Rb2BaNb2O7 in C2/m was studied in r²SCAN, where its O 2p electron count per atom (filled states) equals 5.0 and its occupied O 2p band center relative to the valence band maximum equals -2.01 eV.
Within r2SCAN with HSE06 band edges, a vacancy on the oxygen sublattice in Ca2Hf7O16 in R-3 (site 6c at 0 0 0.43, in the growth that favours it most) (remark: further charges may be stable) is found to have a defect formation energy with E_F halfway between the VBM and CBM of -1.62 eV.
Within r²SCAN, AuAlS2 in C2 is found to have an average partial charge on gold by Bader partitioning of 0.10 e, an average partial charge on aluminum by Bader partitioning of 2.34 e and an average partial charge on sulfur by Bader partitioning of -1.22 e.
Within r2SCAN+rVV10, Rb3InS3 in C2/m is found to have a modulus of elasticity in shear of 8.3 GPa, a modulus of elasticity of 22.1 GPa, a Poisson's coefficient ν of 0.33, a density ρ of 3.34 g/cm³, a bulk modulus B of 21.2 GPa and a universal elastic anisotropy (A_U) of 2.2.
Within PET-OMat-S (machine-learned potential), a (010) slab of Pb3SnSSe3 in Cm (8.5 Å film) is found to have a surface energy of 0.2 J/m².
Within PET-OMAD-S+D3(BJ) (machine-learned potential), CaZnSi2N4 in I-4 is found to have a mean atomic volume of 11 Å^3/atom.
Within r²SCAN, ReSi2O3(PO4)3 in P-1 is found to have a C11 of 125 GPa, a C12 of 2.2 GPa, a C13 of 19.2 GPa, a C22 of 119 GPa, a C23 of 20.0 GPa and a C33 of 65.4 GPa.
Bi24V2O41 in P222 was studied in r²SCAN, where its electron effective mass along [001] equals 0.36 m_0, its effective electron mass in the a direction equals 1.6 m_0 and its electron effective mass along b equals 2.4 m_0.
Within HSE06 with spin–orbit coupling, conduction-band electrons in LaGaOSe2 in Pca2_1 is found to have a thermopower at 900 K for a doping level of 1e+18 cm⁻³ of -642 μV K⁻¹, a thermopower at 900 K for a doping level of 1e+19 cm⁻³ of -444 μV K⁻¹, a thermopower at 900 K for a doping level of 1e+20 cm⁻³ of -250 μV K⁻¹ and a thermopower at 900 K for a doping level of 1e+21 cm⁻³ of -102 μV K⁻¹.
Ca9Sn3N2 in P-3m1 was studied in r²SCAN, where its modulus of elasticity in shear equals 28.4 GPa, its modulus of elasticity equals 70.1 GPa, its Poisson's coefficient ν equals 0.24, its density ρ equals 3.44 g/cm³, its bulk modulus B equals 44.2 GPa and its universal elastic anisotropy (A_U) equals 0.93.
Within r²SCAN, Y2Pd6Ge in P-3m1 is found to have a formation energy from the elements of -0.8 eV per atom.
LiLaOSe in P4/nmm was studied in r2SCAN with spin–orbit coupling, where its energy separation between the VBM and the split-off band equals 0.38 eV, its valence-band spin splitting equals 0.00 meV, its valence-band spin-splitting constant equals 0.00 eV Å, its conduction-band spin splitting equals 0.00 meV and its SOC-induced spin-splitting parameter α (conduction band) equals 0.00 eV Å.
Within r2SCAN shifted to the HSE06 gap, KTlPtF6 in P-31c is found to have a zero-frequency electronic refractive index of 1.65, an ε_∞ of 2.74, a RI at 589 nm of 1.68, an optical birefringence (λ → ∞) of 0.025, a Δn at 589 nm of 0.026 and a ν_d of 30.
LaCuAuSn2 in P4/nmm was studied in r²SCAN, where its average atomic basin volume of lanthanum from Bader analysis equals 23.8 Å^3, its average atomic basin volume of copper from Bader analysis equals 17.3 Å^3, its average atomic basin volume of gold from Bader analysis equals 24.6 Å^3 and its average atomic basin volume of tin from Bader analysis equals 24.1 Å^3.
Pt2PdSn in P4/mmm was studied in r²SCAN, where its bulk modulus B_0 equals 204 GPa.
VOTe in Pmmn was studied in r2SCAN+rVV10, where its mean atomic volume equals 18 Å^3/atom.
HfNiRhIn in F-43m was studied in HSE06, where its DOS near E_F (about ±0.2 eV) equals 0.507 states/eV per atom and its ⟨v_F⟩ equals 5.496 10⁵ m/s.
Ti6Ga2C in Fm-3m was studied in r²SCAN, where its site-resolved magnetic moment (Ti) equals 0.27 Bohr magnetons and its site-resolved magnetic moment (Ga) equals -0.03 Bohr magnetons.
Mn2Pd5Pt5 in C2/m was studied in r²SCAN, where its abs(m_spin) on Mn (SOC) equals 4.08 Bohr magnetons.
Ca2Y2AgAuSe2Te4 in Amm2 was studied in PBEsol (remark: doubtful), where its average electronic part of the relative permittivity equals 11.05 and its n_avg (long-wavelength limit, mean over directions) equals 3.324.
PtTi3N2 in P6_3/mmc was studied in r²SCAN, where its C11 equals 392 GPa, its C12 equals 148 GPa, its C13 equals 176 GPa, its C33 equals 438 GPa and its C44 equals 107 GPa.
Within PBEsol with spin–orbit coupling, PdAu2Zn2 in R-3m is found to have a superconducting critical temperature T_c at μ* = 0.10 of 0.00 K and a superconducting critical temperature T_c at μ* = 0.16 of 0.00 K.
Within r²SCAN, RbNaSnF6 in P-31c is found to have a V_zz(Rb) of -2.12 ×10²¹ V/m², a (V_xx − V_yy)/V_zz at the Rb site of 0.00, an absolute value of eQV_zz/h at the rubidium nucleus of 6.84 MHz, a highest zero-field quadrupole resonance frequency of the Rb nuclei of 3.42 MHz, a V_zz(Na) of 0.57 ×10²¹ V/m² and a (V_xx − V_yy)/V_zz at the Na site of 0.00.
Within HSE06, Mn6TiO8 in Fm-3m is found to have a largest atomic magnetic moment of 4.26 Bohr magnetons, a saturation magnetic polarisation J_s of 0.00 T and a min(E_non-FM) − E_FM of -76 meV per magnetic atom.